r²SCAN run on NaCe3GeS7 [P6_3] finished: rigidity modulus = 33.9 GPa, elastic modulus (E) = 86.3 GPa, Poisson ratio (ν) = 0.27, crystal density = 4.51 g/cm3, bulk modulus = 63.3 GPa, universal anisotropy factor A_U = 0.23; vs expt.: density = 4.679 g/cm³ (hexagonal, single crystal, calculated from X-ray cell)
HSE06 with independent particles, at long wavelengths run on Cu2HgSiS4 [Pmn2_1] finished: static birefringence Δn (HSE06, IPA) = 0.078, n(0) (HSE06, IPA) = 2.54
r²SCAN + SOC run on Ag2MgInF7 weberite, CB electrons finished: thermopower at 600 K for a doping level of 1e+18 cm⁻³ = -500 μV/K, thermopower at 600 K for a doping level of 1e+19 cm⁻³ = -304 μV/K, thermopower at 600 K for a doping level of 1e+20 cm⁻³ = -128 μV/K
HSE06 + SOC run on Ba2PtZrO6 [Fm-3m], p-type transport finished: thermopower at 600 K for a doping level of 1e+18 cm⁻³ = 776 μV/K, thermopower at 600 K for a doping level of 1e+19 cm⁻³ = 578 μV/K, thermopower at 600 K for a doping level of 1e+20 cm⁻³ = 380 μV/K, thermopower at 600 K for a doping level of 1e+21 cm⁻³ = 188 μV/K
r²SCAN run on Cu2AlSeS2 [Cc] finished: NN Cu–S separation = 2.24 Å, NN Al–S separation = 2.25 Å, NN Cu–Se separation = 2.36 Å
HSE run on cubic diamond (carbon), complex formed by a substitutional Sn impurity and a substitutional Al impurity (remark: shallow levels aren't counted) finished: most positive stable charge state = 1 e, lower limit of the stable charge-state range = -1 e
r²SCAN run on Ca2CuZn2P3 [P63/mmc] finished: dE_g/dP = -9.6 meV/GPa, calculated volumetric deformation potential of the energy gap = 0.73 eV, calculated a_V (lowest direct gap) = -1.61 eV, bulk modulus = 75.7 GPa
r²SCAN+rVV10 run on Y6Bi2AsTe3 [C2/m] finished: ε_1 at 633 nm = 6.9, imaginary dielectric function ε_2(633 nm) = 5.3
PET-OMat-S (machine-learned potential) run on Sr2ZnAgP2 [P-6m2] (remark: without LO-TO splitting) finished: highest-frequency Γ mode without LO–TO splitting = 253 1/cm
r²SCAN run on BaBeNpS4 [P2_1/m] finished: number of 5p electrons per barium atom in filled states = 6.0, normalized first moment of the occupied Ba 5p projected density of states about the VBM = -12.71 eV, number of 6d electrons per neptunium atom in filled states = 2.2, number of 5f electrons per neptunium atom in filled states = 3.9, normalized first moment of the occupied Np 5f projected density of states about the VBM = -1.28 eV, number of 3p electrons per sulfur atom in filled states = 4.7
PET-OMat-S (machine-learned potential) run on orthorhombic BeSiN2 [Pna21], Cu substituting for Si, 1 in 8 finished: substitutional energy = 7.63 eV
HSE run on CaNi2(AsO4)2 [R-3] finished: largest absolute integrated magnetization in any Ni atomic sphere = 1.72 μB
r²SCAN+rVV10 run on Cs2CoRhS4 [Fddd] finished: electron band mass = 6.30 m₀
r²SCAN+rVV10 run on amorphous zinc gallium silicon oxide (Zn0.63Ga0.22Si0.15O1.26) (remark: a learned potential made the glass; this method failed its lab check; its conductivities tend to be low) finished: thermal conductivity at 100 K from Allen-Feldman theory = 0.433 W/m-K, thermal conductivity at 150 K from Allen-Feldman theory = 0.549 W/m-K, thermal conductivity at 200 K from Allen-Feldman theory = 0.622 W/m-K, thermal conductivity at 250 K from Allen-Feldman theory = 0.672 W/m-K, thermal conductivity at 400 K from Allen-Feldman theory = 0.749 W/m-K, thermal conductivity at 500 K from Allen-Feldman theory = 0.773 W/m-K
HSE run on Cd4ZnTe5 [R3m] finished: HSE06 maximum zone-center phonon frequency without the non-analytical term correction = 183 1/cm, IR intensity of the strongest mode (HSE06) = 419 km/mol per formula unit, volume-normalised total infrared band strength at the HSE06 level = 3.84 km/mol per Å³, fraction of the total IR intensity in the strongest line (HSE06) = 32 %, ν (strongest IR line, HSE06) = 141 1/cm
r²SCAN run on cubic perovskite MgCoH3 finished: hull distance = 44 meV atom⁻¹, cohesive energy (E_coh) = 2.90 eV per atom, crystal density = 3.98 g/cm3
r²SCAN run on InPbTe2 [P4/mmm] finished: formation energy per atom = -0.42 eV per atom
r²SCAN run on MgRh2Bi [I4/mmm] finished: average Bader charge of Mg = 1.61 e, average Bader charge of Rh = -0.92 e, average Bader charge of Bi = 0.23 e
EAM (force field) run on MoPt2Au [P4/mmm] finished: lowest optical phonon frequency at Γ (imaginary shown as negative) = 65.39 1/cm
r²SCAN run on Li3Ce3US8 [R-3m] finished: formation energy per atom = -1.99 eV per atom
r²SCAN run on Zn2GeSiN4 [I-4], (110)-oriented surface, terminated by N over ZnGe and, on the other side, terminated by N over ZnSi finished: γ_avg = 2.12 J/m^2, energy of filled surface states above the top of the valence band = 0.47 eV, unoccupied surface-state depth (E_c − E_ss) = 0.29 eV, average isotropic surface stress (positive = tensile) = -0.2 N/m
GGA-PBEsol run on Th5Rh2 [C2/c] finished: phonon-limited electrical resistivity at 300 K in the lowest-resistivity direction = 94.74 μΩ·cm, resistivity anisotropy ρ_max/ρ_min = 1.37, phonon contribution to the electrical resistivity at 77 K (Ziman formula) = 25.46 μΩ·cm, temperature coefficient of the phonon-limited resistivity at 300 K = 0.340 % per K, Drude scattering time τ at 300 K = 5.3 fs, PBEsol plasma energy = 2.83 eV
r²SCAN run on CsOs(PO4)2 [P-3] finished: hull distance = 0.0 meV atom⁻¹, cohesive energy (E_coh) = 5.21 eV per atom, crystal density = 4.52 g/cm3, formation enthalpy with spin-orbit coupling = -2.020 eV per atom
r²SCAN run on CuGaRhO4 [P4122] finished: average frequency weighted by the Cu partial VDOS = 145 1/cm, average frequency weighted by the Ga partial VDOS = 228 1/cm, average frequency weighted by the Rh partial VDOS = 259 1/cm, average frequency weighted by the O partial VDOS = 474 1/cm